According to r²SCAN, against HSE06's band edges, a Bi_Te center in CuZn2AlTe4 (I-42m) has an acceptor ionization energy of 0.68 eV and a depth of the defect's deepest level from the nearer band edge of 0.68 eV. At the r²SCAN+rVV10, against HSE06's band edges level, an O_i center in BaSn2S3 (P2_1/m) shows an acceptor ionization energy of 1.12 eV and a depth of the defect's deepest level from the nearer band edge of 0.73 eV. According to r²SCAN+rVV10, against HSE06's band edges, a Si_Se center in ordered W0.75Mo0.25Se2 (P-6m2) has an acceptor ionization energy of 0.45 eV, a depth of the defect's deepest level from the nearer band edge of 0.45 eV, a defect PL peak position of 0.75 eV and a classical capture barrier height in the configuration coordinate diagram of 0.61 eV. At the a hydrogen-like model (on r²SCAN+rVV10's band mass) level, a Li_Zn center in ordered ZnTe0.5Se0.5 (P-4m2) (remark: a hydrogen-like estimate) shows an acceptor ionization energy of 0.07 eV and a depth of the defect's deepest level from the nearer band edge of 0.07 eV.